When Mg4V3O7 (R-3) (transition: Néel) is calculated with HSE06 fit to orders, the Weiss temperature θ from exchange constants fitted to HSE06 spin-configuration energies is -1330 K.